r2SCAN run on Na6CdF8 [Fm-3m] finished: electron effective mass m* = 0.63 m_0
r2SCAN run on TiNb5Pt2 [P-4m2, tetragonal] finished: average Bader charge of Ti = 1.22 e, average Bader charge of Nb = 0.64 e, average Bader charge of Pt = -2.21 e
HSE06 run on zinc-blende ZnS [F-43m], Sb on S's site finished: 0–0 transition energy for electron capture starting from charge state 0 = 1.86 eV, structural relaxation energy after a defect of charge 0 captures an electron = 0.48 eV, average vibrational quantum for electron capture by a centre of charge 0 = 29 meV, lower bound on the Huang–Rhys factor S for electron capture in charge state 0 = 16.5, classical energy barrier to non-radiative electron capture by the defect in charge state 0 = 0.99 eV, peak photon energy emitted if electron capture by the 0 charge state is radiative = 1.38 eV
r2SCAN run on RaEuTa2O7 [Immm, orthorhombic] finished: average atomic basin volume of radium from Bader analysis = 28.6 Å³, average atomic basin volume of europium from Bader analysis = 16.2 Å³, average atomic basin volume of tantalum from Bader analysis = 9.2 Å³, average atomic basin volume of oxygen from Bader analysis = 14.1 Å³
r2SCAN run on Li2SeO4·H2O [P21] finished: Froehlich coupling parameter of the electron polaron = 2.99, binding energy of the electron polaron = 186 meV, electron polaron effective mass = 1.3 m_0, Fröhlich electron-phonon coupling parameter for holes = 15.6, mean polar LO phonon energy = 60 meV
HSE06 run on CsTl2SbCl6 [R3, rhombohedral] finished: calculated minimum direct band gap = 3.90 eV, bandgap calculated with spin–orbit coupling (SOC) = 3.70 eV, calculated direct band gap with SOC = 3.75 eV
r2SCAN run on Ca10(PO4)6Te [P-3, trigonal], 300 K finished: κ_lat (a axis) = 1.1 W/m·K, b-axis lattice thermal conductivity = 1.1 W/m·K, lattice thermal conductivity κ_l in the c direction = 1.5 W/m·K
HSE06 run on K2CaCdSb2 [P-4m2, tetragonal], under uniaxial strain of -1.2% in the [100] direction finished: minimum optical phonon frequency ω_min at the Γ point (imaginary modes negative) = 71.98 1/cm
r2SCAN+rVV10 with HSE06 band edges run on tetragonal CuMnAs(100)/wolframite InNbO4(11-1) Schottky contact (remark: this method failed a lab check: a barrier's change between two metals on one substrate) finished: n-type Schottky barrier = 0.69 eV, p-type Schottky barrier = 4.18 eV
r2SCAN+rVV10 run on CsAgScCl5 [C2/c] finished: principal component of the electric field gradient at the scandium site = 1.68 ×10²¹ V/m², asymmetry parameter of the electric field gradient at Sc = 0.87, unsigned quadrupole coupling constant (QCC) of Sc = 8.92 MHz, highest pure quadrupole resonance frequency of scandium = 1.76 MHz
HSE06 run on Sr2ScIrO6 [C2/m] finished: calculated minimum direct band gap = 1.09 eV
LDA run on C14H18Br2At2N2 [P-1, triclinic] (remark: doubtful) finished: directionally averaged hole effective mass (harmonic mean) = 3.454 m_0